First-principles data

FeRh₃O₈ in Immm by r2SCAN => cell volume (Z = 2) 239.3 Å³
K2CdSiSe4 in I-4 by PET-MAD-S 1.6 (machine-learned potential) => unit cell volume 477.4 Å³, number of formula units Z 2
HfTi₃Cu₂ in P4mm by r2SCAN+SOC => unit-cell volume 96.05 Å³, number of formula units Z 1, volume per atom 16.01 Å³
Hg₄STe₃ in P3m1 by revPBE0 => unit cell volume 269.3 Å³, number of formula units Z 1
NbMo₂Ru₉ in P3̄m1 by r2SCAN-L => unit cell volume 173.2 Å³, number of atoms in the cell 12
FeZrCl₆ in P3̄1c by PBE => cell volume V 480.0 Å³, number of formula units Z 2
GaSe in Fm3̄m by PBEsol => volume of the unit cell (Z = 4) 160.2 Å³
TiWC2 in R3m by SevenNet-0 (machine-learned potential) => volume of the conventional unit cell (hexagonal axes, 12 atoms) 125.6 Å³, volume per atom 10.46 Å³
Zn₂Al₃GaSe₄S₄ in P222 by PBEsol => volume of the unit cell 304.0 Å³, number of formula units Z 1, volume per atom 21.71 Å³
TaGe₂ in P6₂22 by LDA => cell volume V (9 atoms) 139.8 Å³, volume per atom 15.53 Å³
SrScAgTe3 in P21/m by PET-OMat-S (machine-learned potential) => unit cell volume 362.2 Å³, number of formula units Z 2
Bi₂IrO₅ in P2₁/c by r2SCAN+rVV10 => unit cell volume 413.8 Å³, number of atoms in the cell 32
Zn3AlGaO6 in R3m by SevenNet-l3i5+D3(BJ) (machine-learned potential) => cell volume (hexagonal axes) 362.9 Å³, number of atoms in the cell 33, volume per atom 11.00 Å³
KNa(IO₃)₂ in P2₁ by r2SCAN => unit cell volume (20 atoms) 333.6 Å³, volume per atom 16.68 Å³
TiO₂ in P3₂21 by PBE => volume of the unit cell (Z = 3) 181.8 Å³
Tm2Mn12P7 in P-6 by r2SCAN => conventional cell volume 290.8 Å³, number of formula units Z 1